Crystal & Symmetry & System & Theory & Result \\
\hline
K$_3$CuPd$_2$F$_9$ & C2/m & - & r²SCAN+U & mean Bader atomic volume of potassium 19.0 Å^3; mean Bader atomic volume of copper 8.5 Å^3; mean Bader atomic volume of palladium 14.0 Å^3; mean Bader atomic volume of fluorine 14.0 Å^3 \\
Y$_5$AgZn$_4$ & P4/mmm & - & r2SCAN meta-GGA & product of resistivity and electron mean free path along the least favourable axis 18.9 ×10⁻¹⁶ Ω m² \\
SrZnCdF$_6$ & P312 & - & WC & E$_{form}$ -2.90 eV atom⁻¹ \\
L21 Ni$_2$TaAl & - & (100) face, top layer 2 Ni, then TaAl & r2SCAN meta-GGA & workfunction 4.69 eV \\